Computed values

Task: estimate the HSE result for the (110) C4H6AgN3 surface (I-42d) (H termination above H, a half-occupied layer of C, H, N, C, H, CN, a half-occupied layer of C, NH, AgH and H, from the bulk band edges).
Answer: surface ionisation energy 6.5 eV

Task: estimate the r2SCAN+rVV10 result for an ultrathin sheet of PbClI (P3m1) (3-layer-thick film) (remark: doubtful).
Answer: surface ionisation energy 6.7 eV